Calculated properties

Compound & Functional & Schottky barrier to the conduction band [eV] \\
\hline
W(110) in contact with rock salt-structured LiF(001) & r2SCAN+rVV10 with HSE06 band edges & 5.76 \\